Calculated properties

According to r2SCAN meta-GGA, TlBi(SO4)2 (R-3) has a volume of the unit cell (hexagonal axes) of 557.3 Å³ and a number of atoms in the cell of 36.
At the HSE06 hybrid DFT level, CsFeO2 (Cmce) shows a volume of the unit cell of 643.5 Å³ and a number of formula units Z of 8.
At the r2SCANh level, CsLu(O2)2 (I41/a) shows a volume of the unit cell of 436.8 Å³ and a number of atoms in the cell of 24.
According to r2SCAN meta-GGA, CuAu5Zn6 (Immm) has a volume of the unit cell of 363.6 Å³, a number of formula units Z of 2 and a volume per atom of 15.15 Å³.